Computed values

At the DFT-r2SCAN level, Cd₃Y (space group Cmcm) shows a mean atoms-in-molecules (AIM) basin volume for Y of 17.6 Å^3 and a mean atoms-in-molecules (AIM) basin volume for Cd of 25.2 Å^3. According to DFT-r2SCAN, PtRuY₂ (space group P4/mmm) has a mean atoms-in-molecules (AIM) basin volume for Y of 14.3 Å^3, a mean atoms-in-molecules (AIM) basin volume for Ru of 25.2 Å^3 and a mean atoms-in-molecules (AIM) basin volume for Pt of 27.3 Å^3. At the DFT-r2SCAN level, AlMg₆Zn₂ (space group Immm) shows a mean atoms-in-molecules (AIM) basin volume for Mg of 9.0 Å^3, a mean atoms-in-molecules (AIM) basin volume for Zn of 38.2 Å^3 and a mean atoms-in-molecules (AIM) basin volume for Al of 50.0 Å^3. According to DFT-r2SCAN, SrNiUS4 (space group P21/m) has a mean atoms-in-molecules (AIM) basin volume for Sr of 18.4 Å^3, a mean atoms-in-molecules (AIM) basin volume for Ni of 11.5 Å^3, a mean atoms-in-molecules (AIM) basin volume for U of 18.9 Å^3 and a mean atoms-in-molecules (AIM) basin volume for S of 24.8 Å^3.